{"formula": "WCuAl", "sg": "Imma", "xc": "DFT-r2SCAN", "unit cell volume [Å³]": 160.0, "number of formula units Z": 4}
{"formula": "GeO4Si", "sg": "C2, no. 5", "xc": "DFT-PBE", "unit cell volume (24 atoms) [Å³]": 387.2}
{"formula": "Ba2CoSeO6", "sg": "Fm-3m", "xc": "PET-OMat-S (machine-learned potential)", "unit-cell volume [Å³]": 528.3, "number of atoms in the cell": 40}
{"formula": "RbSb2Se4", "sg": "P-1", "xc": "PET-OMat-S (machine-learned potential)", "unit-cell volume [Å³]": 451.6, "number of formula units Z": 2, "volume per atom [Å³]": 32.26}
{"formula": "Tl2ZnF4", "sg": "I4/mmm", "xc": "PET-MAD-S 1.6 (machine-learned potential)", "volume of the conventional unit cell (14 atoms) [Å³]": 233.9}
{"formula": "InGa5TlSb7", "sg": "R3m", "xc": "PET-OMat-S+D3(BJ) (machine-learned potential)", "cell volume (hexagonal axes, Z = 3) [Å³]": 1294}
{"formula": "La2O6VZn", "sg": "P2_1/c, no. 14", "xc": "r2SCAN+U", "unit cell volume (Z = 2) [Å³]": 243.2}
{"formula": "Cl2SiSr3", "sg": "Immm, no. 71", "xc": "DFT-r2SCAN", "unit-cell volume (Z = 2) [Å³]": 376.1, "volume per atom [Å³]": 31.34}